Simulation summary

Crystal, Symmetry, Method, Result
Hf3S5Te, #156, r²SCAN+rVV10, volume of the conventional unit cell (Z = 1) 213.0 Å³
Sc3PbN2, #194, DFT-r2SCAN, volume of the conventional unit cell (12 atoms) 184.1 Å³